Calculated properties

compound & symmetry & experiment & functional & vibrational entropy (50 K) [J/(mol K)] & vibrational entropy (100 K) [J/(mol K)] & vibrational entropy (200 K) [J/(mol K)] & vibrational entropy (298 K) [J/(mol K)] & vibrational entropy (600 K) [J/(mol K)] & vibrational entropy (1000 K) [J/(mol K)] \\
\hline
monoclinic MgMnMo₂N₄ & No. 13 & - & r2SCAN meta-GGA & 3.2 & 19.2 & 68.0 & 116.8 & 232.0 & 328.0 \\
monoclinic Sb₂Se₃ & No. 14 & Sb2Se3 (Pnma): standard entropy = 211.4 J/(mol K) (298 K) & r2SCAN+rVV10 & 41.5 & 95.0 & 169.0 & 216.5 & 302.0 & 365.0 \\
M'-type O₄TaTb & - & - & r2SCAN meta-GGA & 8.4 & 31.2 & 79.2 & 120.0 & 209.4 & 282.0 \\
monoclinic Ca₂MgO₆W & No. 14 & - & r2SCAN meta-GGA & 9 & 40 & 118 & 187 & 337 & 458 \\
Nb4B3C2 & Cmcm & - & r2SCAN meta-GGA & 3.6 & 25.2 & 82.8 & 137.7 & 265.5 & 372.6 \\
MnTaO4 & C2/m & - & r2SCAN+U & 7.2 & 27.0 & 73.2 & 113.4 & 202.2 & 274.8 \\
tetragonal Ag₂BeGeSe₄ & No. 82 & - & r2SCAN meta-GGA & 55.2 & 126.4 & 231.2 & 302.4 & 435.2 & 536.0 \\
trigonal F₁₈Sb₃Tl & No. 147 & - & r2SCAN+rVV10 & 75 & 194 & 407 & 570 & 911 & 1179 \\
YRh2Ge2 & I4/mmm & - & r2SCAN meta-GGA & 14.0 & 52.5 & 118.5 & 164.0 & 248.0 & 311.5 \\
CaSn2O5 & P-1 & - & r2SCAN meta-GGA & 10.4 & 38.4 & 102.4 & 157.6 & 277.6 & 374.4 \\
triclinic K₂MgMo₂O₈·2H₂O & No. 2 & - & r2SCAN meta-GGA & 34 & 112 & 255 & 370 & 619 & 828 \\
monoclinic AuSbSe & No. 8 & - & r2SCAN+rVV10 & 24.6 & 57.9 & 103.2 & 132.0 & 183.3 & 221.4 \\
orthorhombic FeSSe & No. 31 & - & r2SCAN meta-GGA & 1.8 & 12.3 & 41.1 & 65.4 & 113.7 & 150.9 \\
hexagonal AgLa₃Se₇Sn & No. 173 & - & r2SCAN+rVV10 & 74 & 199 & 377 & 490 & 695 & 847 \\
KHg2O2I & P6222 & - & r2SCAN+rVV10 & 57.0 & 114.0 & 189.6 & 240.0 & 337.2 & 411.6 \\
monoclinic B₂CaH₁₆N₄ & No. 12 & - & r2SCAN+rVV10 & 21 & 69 & 166 & 246 & 442 & 637 \\